Computed values

Mg2GeO4 (Pnma), temperature: 300; Boltzmann equation in PET-MAD, on a structure that the potential relaxed and DFT didn't; MLIP-BTE fraction of phonon thermal conductivity arising from intermode tunneling at room temperature 5.71 %; Γ_4ph/Γ_total of heat-carrying modes (300 K, BTE, ML potential) 4.1 %; phonon MFP at 50% of cumulative κ_L at room temperature from the Boltzmann transport equation with an MLIP 35.6 nm; lattice thermal conductivity along the a axis at room temperature from the Boltzmann transport equation with a machine learning interatomic potential 4.75 W/mK; κ_lat along the b axis at room temperature from the phonon Boltzmann equation with a machine-learned potential 8.87 W/mK; c-axis κ_lat at room temperature from Boltzmann transport with a machine-learned force field 10.47 W/mK
tetragonal Mg2O3Zn (I4/mmm), biaxial ε_∥ = -1%, (100) plane; PBEsol; E(ε) − E(0) 2.356 meV/atom; average in-plane stress (σ_xx + σ_yy)/2 (tensile > 0) -3.729 GPa
Cs2LiIrBr6 (P-3m1), 193Ir Mössbauer spectrum; r2SCAN+rVV10; Ir isomer shift δ (vs. Ir metal) -2.04 mm/s
(001)-oriented monoclinic As3Sr surface (C2/m); r²SCAN; γ_surf 0.40 J m⁻²
(20-1)-oriented monoclinic Hg3S4Tl2 surface (C2/c), outermost layer S, subsurface Hg and Tl; r2SCAN+rVV10; outward displacement of the outermost S atoms relative to the slab centre -0.03 angstrom
amorphous Co73Hf13Mo8B6; r²SCAN (remark: a learned potential made the glass); c_v (harmonic, 500 K) 0.323 J/(g K); c_v (harmonic, 600 K) 0.326 J/(g K)
SrTiF6 (Fm-3m), holes; HSE06 + spin-orbit coupling (remark: The holes are so heavy that they may hop rather than move in bands, which the calculation assumes); Seebeck coefficient (1e+18 cm⁻³ doping, 600 K) 895 uV/K; Seebeck coefficient (1e+19 cm⁻³ doping, 600 K) 697 uV/K; Seebeck coefficient (1e+20 cm⁻³ doping, 600 K) 498 uV/K; Seebeck coefficient (1e+21 cm⁻³ doping, 600 K) 299 uV/K
cubic InNi2 (Fd-3m); BEEF-vdW; min. optical phonon freq. at Γ (imag. as negative) 74.20 cm⁻¹
monoclinic MgSe3Zr (P21/m); r2SCAN+rVV10; ρ 4.87 g/cm^3; decomposition energy (negative if stable) 59 meV/atom; cohesive energy of the solid 4.65 eV atom⁻¹
tetragonal In2S3 (I41/amd), F_S center, lattice site 16h, frac. coords 0 0.01 0.08, in the growth limit where the defect forms most readily; r2SCAN with HSE06 band edges (remark: further charges may be stable); formation energy with the Fermi level at midgap -0.51 eV
monoclinic Ba4Ga2O7 (P21/c), K_Ba center, 4e (0.25, 0.55, 0.79); r2SCAN with HSE06 band edges; ZPL position for electron capture by a center of charge 0 3.99 eV; lattice relaxation energy for electron capture by the 0 charge state 1.12 eV; mean phonon energy E_ph for capture of an electron by the 0 charge state 45 meV; lower bound on the Huang–Rhys factor S for electron capture in charge state 0 25.0; classical nonradiative multiphonon (NMP) barrier for electron capture in charge state 0 1.83 eV; vertical emission energy for radiative electron capture by the 0 state 2.87 eV
triclinic HgSe3Si (P-1); r2SCAN+rVV10; computed E_gap 1.65 eV
C22H14 (P21), B on C's site, site 2a at 0.18 0.66 0.23; r2SCAN+rVV10 with HSE06 band edges; ZPL position for electron capture by a center of charge 0 1.84 eV; lattice relaxation energy for electron capture by the 0 charge state 0.11 eV; mean phonon energy E_ph for capture of an electron by the 0 charge state 144 meV; lower bound on the Huang–Rhys factor S for electron capture in charge state 0 0.7; classical nonradiative multiphonon (NMP) barrier for electron capture in charge state 0 7.09 eV; vertical emission energy for radiative electron capture by the 0 state 1.73 eV
trigonal Bi2In (P-3m1); r2SCAN+rVV10; ρ 9.39 g/cm^3; cohesive energy of the solid 2.54 eV atom⁻¹; DOS at the Fermi level 0.494 per eV per atom
Sr4Pd4Sn3 (C2/c); r²SCAN; Fermi-level DOS including spin-orbit effects 0.42 per eV per atom
orthorhombic I; PBE (remark: it relaxed far from the starting structure); electronic part of the relative permittivity (ε_el) 9.86